DFT results

Compound  Symmetry  Method  Energy above hull [meV/atom]  Cohesive energy [eV/atom]  States at Fermi level [per eV per atom]  Unenhanced Sommerfeld coefficient [mJ/(mol K²)]  Density [g/cm³]  Formation energy with spin-orbit coupling [eV/atom]
Ba3Pt8Au  R3m  r²SCAN  69  5.23  0.67  19.1  14.83  -0.602
LaMg2PtAu  I4mm  r²SCAN  1  4.13  0.57  6.70  8.75  -0.835